trigonal MnSi2B2O8 [P-3, No. 147] was studied in r2SCAN+U (remark: the magnetic order is undecided), where its maximum atomic magnetic moment μ_max equals 4.38 μB, its magnetization equals 0.00 T and its ferromagnetic stabilization energy relative to the lowest competing magnetic order equals 0.0 meV per magnetic atom.